Rb4Ag3Cl10 (I4/mmm) by r2SCAN+rVV10 => energy above hull (E_hull) 4 meV/atom, cohesive energy of the solid 3.00 eV/atom, electronic DOS g(EF) 0.26 per eV per atom, Sommerfeld parameter γ from the bare DOS at EF 10.4 mJ/(mol K²), crystallographic density Dx 3.68 g/cm^3
V5Co (Cmmm) by r2SCAN meta-GGA => energy above hull (E_hull) 22 meV/atom, cohesive energy of the solid 4.77 eV/atom, electronic DOS g(EF) 0.90 per eV per atom, Sommerfeld parameter γ from the bare DOS at EF 12.72 mJ/(mol K²), crystallographic density Dx 6.83 g/cm^3
Mn6Ga5Al (Cmmm) by r2SCAN meta-GGA => energy above hull (E_hull) 0.0 meV/atom, cohesive energy of the solid 3.35 eV/atom, electronic DOS g(EF) 0.32 per eV per atom, Sommerfeld parameter γ from the bare DOS at EF 9.1 mJ/(mol K²), crystallographic density Dx 6.93 g/cm^3
MgTa3Ru4 (Pmmm) by r2SCAN meta-GGA => energy above hull (E_hull) 36 meV/atom, cohesive energy of the solid 6.79 eV/atom, electronic DOS g(EF) 0.37 per eV per atom, Sommerfeld parameter γ from the bare DOS at EF 6.96 mJ/(mol K²), crystallographic density Dx 13.07 g/cm^3, ΔEf with SOC -0.456 eV/atom
Ag8AuIn2 (C2/m) by r2SCAN meta-GGA => energy above hull (E_hull) 41 meV/atom, cohesive energy of the solid 2.88 eV/atom, electronic DOS g(EF) 0.26 per eV per atom, Sommerfeld parameter γ from the bare DOS at EF 6.7 mJ/(mol K²), crystallographic density Dx 10.71 g/cm^3, ΔEf with SOC -0.044 eV/atom
Nb2PtZn (Pmmm) by r2SCAN meta-GGA => energy above hull (E_hull) 77 meV/atom, cohesive energy of the solid 5.41 eV/atom, electronic DOS g(EF) 0.60 per eV per atom, Sommerfeld parameter γ from the bare DOS at EF 5.64 mJ/(mol K²), crystallographic density Dx 11.56 g/cm^3, ΔEf with SOC -0.405 eV/atom
La2PdSn3 (Cm) by r2SCAN meta-GGA => energy above hull (E_hull) 64 meV/atom, cohesive energy of the solid 4.44 eV/atom, electronic DOS g(EF) 0.52 per eV per atom, Sommerfeld parameter γ from the bare DOS at EF 7.44 mJ/(mol K²), crystallographic density Dx 7.66 g/cm^3, ΔEf with SOC -0.817 eV/atom
Sr2CuAu4Zn3 (P-4m2) by r2SCAN meta-GGA => energy above hull (E_hull) 43 meV/atom, cohesive energy of the solid 3.06 eV/atom, electronic DOS g(EF) 0.43 per eV per atom, Sommerfeld parameter γ from the bare DOS at EF 10.2 mJ/(mol K²), crystallographic density Dx 9.69 g/cm^3, ΔEf with SOC -0.507 eV/atom
Ca6Mg3Ag (P2_1/m) by r2SCAN meta-GGA => energy above hull (E_hull) 53 meV/atom, cohesive energy of the solid 2.13 eV/atom, electronic DOS g(EF) 0.88 per eV per atom, Sommerfeld parameter γ from the bare DOS at EF 20.7 mJ/(mol K²), crystallographic density Dx 2.16 g/cm^3
BaAg3Ga (Fmm2) by r2SCAN meta-GGA => energy above hull (E_hull) 30 meV/atom, cohesive energy of the solid 2.94 eV/atom, electronic DOS g(EF) 0.45 per eV per atom, Sommerfeld parameter γ from the bare DOS at EF 5.25 mJ/(mol K²), crystallographic density Dx 7.31 g/cm^3
LaRh4B (P6/mmm) by r2SCAN meta-GGA => energy above hull (E_hull) 45 meV/atom, cohesive energy of the solid 5.88 eV/atom, electronic DOS g(EF) 0.99 per eV per atom, Sommerfeld parameter γ from the bare DOS at EF 14.04 mJ/(mol K²), crystallographic density Dx 9.95 g/cm^3
Ti3Fe (Immm) by r2SCAN meta-GGA => energy above hull (E_hull) 37 meV/atom, cohesive energy of the solid 4.76 eV/atom, electronic DOS g(EF) 0.87 per eV per atom, Sommerfeld parameter γ from the bare DOS at EF 8.24 mJ/(mol K²), crystallographic density Dx 5.48 g/cm^3
CrCoP (P-62m) by r2SCAN meta-GGA => energy above hull (E_hull) 15 meV/atom, cohesive energy of the solid 4.41 eV/atom, electronic DOS g(EF) 0.68 per eV per atom, Sommerfeld parameter γ from the bare DOS at EF 4.80 mJ/(mol K²), crystallographic density Dx 6.85 g/cm^3
Zr6InC (R-3) by r2SCAN meta-GGA => energy above hull (E_hull) 80 meV/atom, cohesive energy of the solid 5.87 eV/atom, electronic DOS g(EF) 0.62 per eV per atom, Sommerfeld parameter γ from the bare DOS at EF 11.76 mJ/(mol K²), crystallographic density Dx 6.64 g/cm^3
Ta4Rh3Pd9 (P-6m2) by r2SCAN meta-GGA => energy above hull (E_hull) 18 meV/atom, cohesive energy of the solid 5.82 eV/atom, electronic DOS g(EF) 0.27 per eV per atom, Sommerfeld parameter γ from the bare DOS at EF 10.2 mJ/(mol K²), crystallographic density Dx 13.73 g/cm^3, ΔEf with SOC -0.507 eV/atom
NbPd5Al (P4/mmm) by r2SCAN meta-GGA => energy above hull (E_hull) 57 meV/atom, cohesive energy of the solid 4.91 eV/atom, electronic DOS g(EF) 0.25 per eV per atom, Sommerfeld parameter γ from the bare DOS at EF 4.20 mJ/(mol K²), crystallographic density Dx 9.93 g/cm^3
Rh4PdPt2 (R-3m) by r2SCAN meta-GGA => energy above hull (E_hull) 50 meV/atom, cohesive energy of the solid 5.29 eV/atom, electronic DOS g(EF) 1.46 per eV per atom, Sommerfeld parameter γ from the bare DOS at EF 24.08 mJ/(mol K²), crystallographic density Dx 15 g/cm^3, ΔEf with SOC 0.020 eV/atom
Ni3ZnGa2 (P4/mmm) by r2SCAN meta-GGA => energy above hull (E_hull) 25 meV/atom, cohesive energy of the solid 3.85 eV/atom, electronic DOS g(EF) 0.46 per eV per atom, Sommerfeld parameter γ from the bare DOS at EF 6.54 mJ/(mol K²), crystallographic density Dx 8.92 g/cm^3
Hf2CuAu (P4mm) by r2SCAN meta-GGA => energy above hull (E_hull) 17 meV/atom, cohesive energy of the solid 5.38 eV/atom, electronic DOS g(EF) 0.54 per eV per atom, Sommerfeld parameter γ from the bare DOS at EF 5.08 mJ/(mol K²), crystallographic density Dx 14.22 g/cm^3, ΔEf with SOC -0.388 eV/atom
HfZr3C2Te2 (P3m1) by r2SCAN meta-GGA => energy above hull (E_hull) 32 meV/atom, cohesive energy of the solid 6.42 eV/atom, electronic DOS g(EF) 0.20 per eV per atom, Sommerfeld parameter γ from the bare DOS at EF 3.76 mJ/(mol K²), crystallographic density Dx 8.40 g/cm^3, ΔEf with SOC -1.020 eV/atom
Hf4AuC2As (P-6m2) by r2SCAN meta-GGA => energy above hull (E_hull) 57 meV/atom, cohesive energy of the solid 6.81 eV/atom, electronic DOS g(EF) 0.41 per eV per atom, Sommerfeld parameter γ from the bare DOS at EF 7.76 mJ/(mol K²), crystallographic density Dx 13.02 g/cm^3, ΔEf with SOC -0.942 eV/atom
Pd2CuSb (Fm-3m) by r2SCAN meta-GGA => energy above hull (E_hull) 53 meV/atom, cohesive energy of the solid 3.94 eV/atom, electronic DOS g(EF) 0.52 per eV per atom, Sommerfeld parameter γ from the bare DOS at EF 4.88 mJ/(mol K²), crystallographic density Dx 10.52 g/cm^3, ΔEf with SOC -0.273 eV/atom
Y2InAl2 (P4/mbm) by r2SCAN meta-GGA => energy above hull (E_hull) 40 meV/atom, cohesive energy of the solid 4.12 eV/atom, electronic DOS g(EF) 0.55 per eV per atom, Sommerfeld parameter γ from the bare DOS at EF 6.45 mJ/(mol K²), crystallographic density Dx 4.85 g/cm^3
HfMn4Pt15 (P4/mmm) by r2SCAN meta-GGA => energy above hull (E_hull) 3 meV/atom, cohesive energy of the solid 5.87 eV/atom, electronic DOS g(EF) 0.69 per eV per atom, Sommerfeld parameter γ from the bare DOS at EF 32.8 mJ/(mol K²), crystallographic density Dx 18.18 g/cm^3, ΔEf with SOC -0.619 eV/atom
Ba3SrAu (Cm) by r2SCAN meta-GGA => energy above hull (E_hull) 17 meV/atom, cohesive energy of the solid 2.61 eV/atom, electronic DOS g(EF) 0.76 per eV per atom, Sommerfeld parameter γ from the bare DOS at EF 8.95 mJ/(mol K²), crystallographic density Dx 4.53 g/cm^3, ΔEf with SOC -0.342 eV/atom
Cs2PbF5 (Immm) by r2SCAN meta-GGA => energy above hull (E_hull) 71 meV/atom, cohesive energy of the solid 3.70 eV/atom, electronic DOS g(EF) 0.14 per eV per atom, Sommerfeld parameter γ from the bare DOS at EF 2.64 mJ/(mol K²), crystallographic density Dx 4.82 g/cm^3, ΔEf with SOC -2.585 eV/atom
Zr2Co5ZnB2 (P4/mbm) by r2SCAN meta-GGA => energy above hull (E_hull) 31 meV/atom, cohesive energy of the solid 5.29 eV/atom, electronic DOS g(EF) 0.24 per eV per atom, Sommerfeld parameter γ from the bare DOS at EF 5.7 mJ/(mol K²), crystallographic density Dx 8.15 g/cm^3
LaIrPdGe2 (I-4m2) by r2SCAN meta-GGA => energy above hull (E_hull) 84 meV/atom, cohesive energy of the solid 5.39 eV/atom, electronic DOS g(EF) 0.88 per eV per atom, Sommerfeld parameter γ from the bare DOS at EF 10.35 mJ/(mol K²), crystallographic density Dx 10.11 g/cm^3, ΔEf with SOC -0.804 eV/atom
NiPd3Ga2 (Ibam) by r2SCAN meta-GGA => energy above hull (E_hull) 90 meV/atom, cohesive energy of the solid 4.25 eV/atom, electronic DOS g(EF) 0.44 per eV per atom, Sommerfeld parameter γ from the bare DOS at EF 6.18 mJ/(mol K²), crystallographic density Dx 9.99 g/cm^3
ScAgAu4 (C2/m) by r2SCAN meta-GGA => energy above hull (E_hull) 71 meV/atom, cohesive energy of the solid 3.85 eV/atom, electronic DOS g(EF) 0.40 per eV per atom, Sommerfeld parameter γ from the bare DOS at EF 5.70 mJ/(mol K²), crystallographic density Dx 14.41 g/cm^3, ΔEf with SOC -0.423 eV/atom
HfVNi2Cu2Al2 (P-4m2) by r2SCAN meta-GGA => energy above hull (E_hull) 67 meV/atom, cohesive energy of the solid 4.79 eV/atom, electronic DOS g(EF) 0.29 per eV per atom, Sommerfeld parameter γ from the bare DOS at EF 5.52 mJ/(mol K²), crystallographic density Dx 8.29 g/cm^3, ΔEf with SOC -0.380 eV/atom
Sc2AlSn2 (Immm) by r2SCAN meta-GGA => energy above hull (E_hull) 136 meV/atom, cohesive energy of the solid 4.09 eV/atom, electronic DOS g(EF) 0.49 per eV per atom, Sommerfeld parameter γ from the bare DOS at EF 5.75 mJ/(mol K²), crystallographic density Dx 5.22 g/cm^3, ΔEf with SOC -0.459 eV/atom